Calculated properties

formula	space group	system	functional	remark	result
Ag2Au3Al	No. 65	-	DFT (r2SCAN)	-	intensity reflection coefficient at 450 nm 70 %; intensity reflection coefficient at 550 nm 70 %; intensity reflection coefficient at 633 nm 80 %; intensity reflection coefficient at 650 nm 82 %
C10H8CuN2O6V2	P-1	-	r2SCAN+rVV10	-	Weiss constant θ -0.27 K
CaHfPt2Sn	I-4m2	-	DFT (r2SCAN)	-	density 11.03 g/cc; average nearest-neighbor distance 2.782 Å; cell parameter a 4.309 Å; lattice parameter c 11.80 Å; ⟨d⟩ from the Hf site to its 8 NNs 2.883 Å
hexagonal zirconium(II) oxide	-	n-type conduction	r2SCAN with spin–orbit coupling	The undoped crystal's own electrons and holes change the coefficient by 10 μV/K or more up to 10²⁰ per cm³ at 300 K, up to 10²⁰ at 600 K and up to 10²⁰ at 900 K, and the second set's often at heavier doping and lower temperature too. Those values, of which some even have their sign reversed, hang on the overlap, and on giving electrons and holes the same relaxation time. r2SCAN can close a real gap. HSE06 gives these bands no gap	S at carrier concentration 1e+18 cm⁻³ and T = 600 K 6 μV/K; S at carrier concentration 1e+19 cm⁻³ and T = 600 K 4 μV/K; S at carrier concentration 1e+20 cm⁻³ and T = 600 K -19 μV/K; S at carrier concentration 1e+21 cm⁻³ and T = 600 K -70 μV/K
BaZnAl2	R-3m	-	DFT (r2SCAN)	-	real relative permittivity (n² − k²) at 633 nm 2.0; absorptive part ε_2 of the complex permittivity for 633 nm light 21
Ta4V13W2CrB16	No. 87	-	DFT (r2SCAN)	-	computed bandgap energy 0.00 eV
MgZrMo	P4/nmm	-	DFT (r2SCAN)	-	ρλ along the worst axis 37.8 ×10⁻¹⁶ Ω m²
LiCo2O4	No. 10	-	r2SCAN+U	-	net spin moment 0.00 μB per atom
C6H15F4NS	P-1	-	r2SCAN+rVV10	-	electron effective mass m_n* (density of states) 11 mₑ; effective conduction band density of states (300 K) 8.6e+20 cm⁻³; CB1–CB2 separation 0.05 eV; m_h* 18 mₑ; effective hole mass for density of states calculations 13 mₑ; valence-band effective DOS at room temperature 1.2e+21 cm⁻³
BaIn4Ge2	P42/mnm	-	DFT (r2SCAN)	-	intensity reflection coefficient at 450 nm 73 %; intensity reflection coefficient at 550 nm 73 %; intensity reflection coefficient at 633 nm 75 %; intensity reflection coefficient at 650 nm 76 %
Cs2PdSb2	No. 63	-	r2SCAN with spin–orbit coupling	The undoped crystal's own electrons and holes change the coefficient by 10 μV/K or more up to 10¹⁹ per cm³ at 900 K, and the second set's often at heavier doping and lower temperature too. Those values, of which some even have their sign reversed, hang on the gap, and on giving electrons and holes the same relaxation time. HSE06 gives these bands a gap of 1.23 eV	σ/τ at zero doping and T = 600 K 0.0017 ×10¹⁸ per Ω m s; σ/τ at zero doping and T = 900 K 0.060 ×10¹⁸ per Ω m s
Hf3GaC(130) surface	No. 63	-	DFT (r2SCAN)	-	electron work function 4.00 eV
SrAu2Si2	No. 139	-	DFT (r2SCAN)	-	N(E_F) with SOC 0.30 per eV per atom
Sr2CaS3	No. 164	p-type conduction	r2SCAN with spin–orbit coupling	-	(S²σ/τ)_max at room temperature 9.5 ×10¹⁰ W/(m K² s); (S²σ/τ)_max at T = 900 K 44 ×10¹⁰ W/(m K² s)
CaLaRu2Sn2	No. 99	+3% biaxial strain in the (001) plane	hybrid DFT (HSE06)	-	lowest Γ-point phonon frequency excluding acoustic modes (imaginary reported as negative) 77.48 cm-1
C12H8FeN4S2	No. 15	-	r2SCAN+rVV10	-	shear modulus G 12.8 GPa; Young's modulus E 33.0 GPa; Poisson's ratio 0.29; density 1.79 g/cc; B 12.6 GPa; universal anisotropy 23